Computed values

| Compound | Space group | Theory | Remark | Result |
|---|---|---|---|---|
| rock-salt TaC | Fm-3m | r2SCAN meta-GGA | - | cell volume 89.17 Å³; number of formula units Z 4; volume per atom 11.15 Å³ |
| tetragonal GaInN2 | P-4m2 | HSE06 hybrid DFT | - | cell volume 319.2 Å³; number of formula units Z 6 |
| RbKSc2S4 | P-6m2 | HSE06 hybrid DFT | - | cell volume 189.4 Å³; number of formula units Z 1 |
| rhombohedral Sb2S3 | R-3m | r2SCAN+rVV10 | - | unit cell volume (hexagonal axes) 364.7 Å³; number of formula units Z 3 |
| NiAs-type CrTe | - | r2SCAN meta-GGA | not the ground state | cell volume (Z = 2) 92.02 Å³ |
| monoclinic In2Ga2N3As | Cm | r2SCAN meta-GGA | - | volume of the conventional unit cell (16 atoms) 255.7 Å³ |
| Sr2TiBiSe6 | R-3 | PET-OMat-S (machine-learned potential) | - | unit cell volume (hexagonal axes, Z = 3) 866.8 Å³ |
| ilmenite CdSnO3 | R-3 | PET-OMat-S (machine-learned potential) | - | unit cell volume (hexagonal axes, 30 atoms) 408.4 Å³ |